First-principles data

## brannerite-type ZnV2O6, electron transport
r2SCAN + SOC results
Seebeck coefficient (1e+18 cm⁻³ doping, 900 K): -892 uV/K
Seebeck coefficient (1e+19 cm⁻³ doping, 900 K): -694 uV/K
Seebeck coefficient (1e+20 cm⁻³ doping, 900 K): -495 uV/K
Seebeck coefficient (1e+21 cm⁻³ doping, 900 K): -297 uV/K

## AlAsS4 in I-4
r²SCAN results
atomic volume: 24.1 Å3/atom

## K2C3O3N3H in Cmcm
r²SCAN results
cv at 298 K: 0.801 J/(g K)

## cubic carbon (110)/CdZnTe2 (100) [zincblende (110)] interface
r2SCAN+rVV10 with HSE06 band edges results
band offset CBM(C) − CBM(CdZnTe2): 3.39 eV

## Mg2Cu2Au3 in Cmmm
r²SCAN results
calculated E_gap with SO coupling: 0.00 eV

## C12H28O4P2PtS4 in P-1
r2SCAN+rVV10 shifted to the HSE06 gap results
refractive index at 589 nm for light polarized at 33° to b: 1.67
refractive index at 589 nm in a direction 25° from the a axis: 1.80
n at 589 nm along the indicatrix axis 37° from the crystallographic c axis: 1.87

## Sc4Ni2Sn5 in P2/m
r²SCAN results
interband contribution to ε2 at 0.5 eV: 70
interband contribution to ε2 at 0.75 eV: 46
interband contribution to ε2 at 1 eV: 36
interband contribution to ε2 at 1.25 eV: 34
interband contribution to ε2 at 1.5 eV: 31
interband contribution to ε2 at 2 eV: 24

## C16H18N4Na2O12V2 in P-1
r2SCAN+rVV10 results
electric field gradient Vzz at Na: 1.30 ×10²¹ V/m²
quadrupole asymmetry parameter for sodium: 0.57
Na quadrupolar coupling constant CQ (absolute value): 3.27 MHz
highest Na NQR frequency: 1.72 MHz
electric field gradient Vzz at V: 4.30 ×10²¹ V/m²
quadrupole asymmetry parameter for vanadium: 0.94

## SrCaCu4Ge2 in P-6m2
r²SCAN results
electric field gradient Vzz at Sr: -5.08 ×10²¹ V/m²
quadrupole asymmetry parameter for strontium: 0.00
Sr quadrupolar coupling constant CQ (absolute value): 37.5 MHz
highest Sr NQR frequency: 6.25 MHz
electric field gradient Vzz at Ca: -1.90 ×10²¹ V/m²
quadrupole asymmetry parameter for calcium: 0.00

## ScHfV2P2 in I4mm
HSE06 results
E_form: -1.25 eV per atom

## ordered AuSb0.5As0.5 in R-3m
r²SCAN results
distance between the nearest gold and arsenic atoms: 2.70 Å
distance between the nearest gold and antimony atoms: 2.84 Å

## Ga4GeSb2Se in I-42m
r2SCAN+rVV10 results
phonon cut-off frequency ν_max: 271 cm⁻¹
highest long-wavelength LO phonon frequency ωLO: 271 cm⁻¹
mean phonon frequency: 154 cm⁻¹
Debye temperature from the first moment of the phonon density of states: 296 K
largest gap in the phonon spectrum: 13 cm⁻¹
vibrational zero-point energy: 28.7 meV/atom

## CuSiSO2 in Pmc21
vdW-DF-C09 results
calculated bandgap energy: 0.00 eV

## NbW3S8 in Pmm2
r2SCAN+rVV10 results
interband contribution to ε2 at 3 eV: 12
interband contribution to ε2 at 5 eV: 12

## antimony (0001) on top of tin dioxide (101)
r2SCAN+rVV10 results
minimum interfacial distance: 2.39 Å
interface dipole: -1.62 eV

## TiNbCr in Imma
r²SCAN results
elastic shear modulus: 44.2 GPa
Young's modulus: 118 GPa
Poisson ratio: 0.33
theoretical density: 6.49 g cm⁻³
bulk modulus under hydrostatic loading: 116 GPa
universal anisotropy factor AU: 0.38

## Cd4Te2SSe in Cm
r²SCAN results
hole effective mass (harmonic mean over directions): 0.287 m₀

## BePb3S4 in I-42m
r²SCAN results
lowest zone-center optical phonon frequency (negative if imaginary): -69.03 cm⁻¹

## RuPS in P21/c, electron transport
r2SCAN + SOC results
remark: The undoped crystal's own electrons and holes change the coefficient by 10 μV/K or more up to 10¹⁸ per cm³ at 600 K and up to 10¹⁹ at 900 K, and the second set's often at heavier doping and lower temperature too. Those values, of which some even have their sign reversed, hang on the gap, and on giving electrons and holes the same relaxation time. r2SCAN usually makes a gap too narrow. HSE06 gives these bands a gap of 1.23 eV
(S²σ/τ)_max at T = 300 K: 12 ×10¹⁰ W/(m K² s)
(S²σ/τ)_max at T = 600 K: 30 ×10¹⁰ W/(m K² s)
(S²σ/τ)_max at T = 900 K: 48 ×10¹⁰ W/(m K² s)

## NbVRu4Zn2 in P4/mmm, 2/2 superlattice
PET-MAD-S 1.6 (machine-learned potential) results
atomic volume: 14.0 Å3/atom

## LaCo12B6 in R-3m
r²SCAN results
site-resolved magnetic moment (La): -0.11 μ_B
site-resolved magnetic moment (B): -0.07 μ_B

## Ba2IrO4 in P4/mmm
r²SCAN results
ab-plane effective electron mass: 10 m₀
electron effective mass along c: 15 m₀

## ordered In0.25Al0.75As(110) in P-43m, InAlAs2-terminated, with As beneath, from the bulk band edges
HSE06 results
surface IP: 5.62 eV

## Mg2C3 in C2/m, point defect V(C), site 2a: 0 0 0
r2SCAN with HSE06 band edges results
remark: further charges may be stable
full width at half maximum of the emission band at 300 K for hole capture at charge +1: 0.57 eV

## Cs2TcI2Br4 in I4/mmm
r2SCAN+rVV10 shifted to the HSE06 gap results
n∞: 2.14
clamped-ion dielectric permittivity ε(∞): 4.58
RI at 589 nm: 2.38
double refraction at long wavelengths: 0.143
birefringence at 589 nm: 0.258
direct absorption edge (α = 1 μm⁻¹): 2.50 eV

## Pd8InP2 in C2/m
r²SCAN results
interband contribution to ε2 at 0.5 eV: 91
interband contribution to ε2 at 0.75 eV: 49
interband contribution to ε2 at 1 eV: 33
interband contribution to ε2 at 1.25 eV: 27
interband contribution to ε2 at 1.5 eV: 22
interband contribution to ε2 at 2 eV: 16

## TlSbH2F8 in C2/m
r2SCAN+rVV10 shifted to the HSE06 gap results
n∞: 1.51
clamped-ion dielectric permittivity ε(∞): 2.28
RI at 589 nm: 1.52
double refraction at long wavelengths: 0.047
birefringence at 589 nm: 0.050
Abbe's number: 50

## CuHfSnO5 in P212121
r2SCAN+rVV10 results
theoretical density: 7.63 g cm⁻³
ΔE vs. competing phases: 159 meV/atom
atomisation energy per atom: 5.79 eV per atom

## BaBiO(AsO4) in P-1
r²SCAN results
E_hull: 2 meV/atom
atomisation energy per atom: 4.68 eV per atom
theoretical density: 6.02 g cm⁻³
spin-orbit-corrected formation energy per atom: -1.946 eV per atom

## Tl2CuZnF6 in I4/mmm
r²SCAN results
ab-plane effective electron mass: 17 m₀

## Ag2Al2STeSe2 in C2, (001) in-plane biaxial strain of -1%
PBEsol+D3(BJ) results
calculated bandgap energy: 1.21 eV

## strontium cyanamide (01-12)/gallium(III) selenide (010) interface
r2SCAN+rVV10 with HSE06 band edges results
band offset VBM(SrCN2) − VBM(Ga2Se3): -1.13 eV
band offset CBM(SrCN2) − CBM(Ga2Se3): 1.22 eV